{"formula": "PtRu2Nb", "sg": "P4/mmm", "case": "+1.12% shear strain between [100] and [001]", "xc": "MS-PBEl", "density of states within about 0.2 eV of the Fermi energy [states/eV per atom]": 0.679, "avg. Fermi velocity v_F [10⁵ m/s]": 4.838, "E_strain [meV per atom]": 1.331, "shear stress σ_s [GPa]": 2.616}
{"formula": "Ti3As2", "sg": "Pnma", "xc": "r²SCAN", "net magnetization [Bohr magnetons per atom]": 0.0}